Calculated properties

With HSE06, we obtain for BaTe3 [Pmm2] a calculated bandgap of 0.0 eV.
Calculations on KNbO3 [Amm2] (+2.4% biaxial strain in the (001) plane) with DD-RSH-CAM yield a calculated bandgap of 4.4 eV.